First-principles data

Ti3Cu3O (111) (Fd-3m) by r2SCAN meta-GGA (remark: on the Ti side of (111), next to Ti) -> Ea(H2* dissociation, r2SCAN) 0.09 eV, H2 dissociation TS energy (r2SCAN) -0.29 eV
α-zirconium monosilicide (210) by r2SCAN meta-GGA (remark: on (210), next to Zr) -> Ea(H2* dissociation, r2SCAN) 0.64 eV, r2SCAN H2(g) dissociative chemisorption barrier 0.304 eV, H2 dissociation TS energy (r2SCAN) 0.30 eV